WC run on MgTiO3 in R32, No. 155, R32 atomic arrangement with 75% mixed pairs (remark: doubtful: it includes the strain energy of another functional's geometry) finished: ΔE relative to the R-3 ordered structure (25% unlike pairs) = 59.00 meV atom⁻¹